First-principles data

Calculations on FeCo₂Ni (P6̄m2) with DFT (PBEsol) (remark: another spin order may be lower) yield a total magnetic moment of 6.38 μB per formula unit.

With HSE06 hybrid DFT, we obtain for Mn3Ge4S3Se4 (R3m) (remark: not the ground state) a total magnetic moment of 15.00 μB per formula unit.

Calculations on CsTi2As2H (P4/mmm) with r²SCAN+rVV10 (remark: the magnetic order is undecided) yield a total magnetic moment of 0.86 μB per formula unit.

With r2SCAN meta-GGA, we obtain for KNF₅ (P1̄) (remark: the magnetic order is undecided) a total magnetic moment of 1.00 μB per formula unit.

With r2SCAN meta-GGA, we obtain for TaNbSi₂Sb₂ (P4mm) a total magnetic moment of 0.00 μB per formula unit.

Calculations on Mn2InSbO6 (R3) with TASK (remark: not the ground state) yield a total magnetic moment of 10.0 μB per formula unit.

Calculations on Ta₄BC₃ (Cmcm) with r2SCAN meta-GGA yield a total magnetic moment of 0.00 μB per formula unit.

Calculations on Si6C6H7 (Cc) with r2SCAN meta-GGA yield a total magnetic moment of 0.00 μB per formula unit.

Calculations on zincblende scandium phosphide with r²SCAN+rVV10 yield a total magnetic moment of 0.00 μB per formula unit.

Calculations on UTc₃C (Pm3̄m) with r2SCAN meta-GGA (remark: the magnetic order is undecided) yield a total magnetic moment of 0.09 μB per formula unit.

Calculations on LaYCo₂O₆ (Pmc2₁) with r²SCAN+U yield a total magnetic moment of 0.00 μB per formula unit.

With revTPSS, we obtain for CoCu3Ga6 (P3m1) a total magnetic moment of 0.00 μB per formula unit.

With r²SCAN+rVV10, we obtain for Co₂Nb₄Se₁₃ (C2/m) a total magnetic moment of 0.00 μB per formula unit.

With r²SCAN+rVV10, we obtain for TeO₂ (tellurium dioxide) (P4̄2₁m) a total magnetic moment of 0.00 μB per formula unit.

With r²SCAN+rVV10, we obtain for Rb2NdScSe4 (P-3m1) (remark: 4f moments left out) a total magnetic moment of 0.00 μB per formula unit.

Calculations on La₁₂InSn₃ (P4/mmm) with r2SCAN meta-GGA yield a total magnetic moment of 3.41 μB per formula unit.

Calculations on TcMnAl₂ (Fm3̄m) with r2SCAN meta-GGA yield a total magnetic moment of 0.00 μB per formula unit.

With DFT (PBEsol), we obtain for PdNi₂In (P4/mmm) (remark: another spin order may be lower) a total magnetic moment of 0.59 μB per formula unit.

Calculations on TiGe2O6 (Pbcn) with r2SCAN meta-GGA yield a total magnetic moment of 0.00 μB per formula unit.

Calculations on CoGaNbO₆ (C2) with r²SCAN+U (remark: the magnetic order is undecided) yield a total magnetic moment of 1.00 μB per formula unit.

Calculations on PbVGe₂ (R3m) with DFT (PBE) (remark: not the ground state) yield a total magnetic moment of 2.33 μB per formula unit.

Calculations on ErSF (P4/nmm) with PBEsol+U (remark: not the ground state) yield a total magnetic moment of 2.91 μB per formula unit.

With r2SCAN meta-GGA, we obtain for La2Ni4ZnSi3 (P4mm) (remark: the magnetic order is undecided) a total magnetic moment of 0.83 μB per formula unit.

Calculations on cubic cesium strontium chloride with r²SCAN+rVV10 yield a total magnetic moment of 0.00 μB per formula unit.

With DFT (PBE), we obtain for NbNiSi (Pnma) a total magnetic moment of 0.00 μB per formula unit.

With r²SCAN+U, we obtain for CrVO₄ (chromium vanadate) (Cmmm) a total magnetic moment of 3.0 μB per formula unit.

Calculations on ZrMnNi2 (Pmmm) with DFT (PBEsol) (remark: not the ground state) yield a total magnetic moment of 0.00 μB per formula unit.

With PW91, we obtain for MnCuAl₂ (P4/mmm) (remark: other calculations of this phase find no net moment) a total magnetic moment of 2.15 μB per formula unit.

With SCAN, we obtain for LiB₂C₅N (Pnma) a total magnetic moment of 0.00 μB per formula unit.

With r2SCAN meta-GGA, we obtain for Zn₂GaTaN₄ (I4̄2m) a total magnetic moment of 0.00 μB per formula unit.

Calculations on MnPd₂O₆ (P3̄1m) with PBEsol+SOC yield a total magnetic moment of 3.00 μB per formula unit.

Calculations on NiC₂N₂S₂ (C2/m) with mBJ (remark: other calculations of this phase find no net moment) yield a total magnetic moment of 2.00 μB per formula unit.